Formula, Space group, Functional, Calculated absorption edge offset above E_g [eV], Absorption threshold for vertical transitions at α = 10 μm⁻¹ [eV], α at 589 nm (direct transitions only) [per μm], Limiting efficiency of a 0.5-micrometre-thick solar cell based on the direct absorption spectrum [%]
Sr2PbBiP, P21/m, r2SCAN shifted to the HSE06 gap with spin–orbit coupling, 0.17, 0.86, 37, 4.0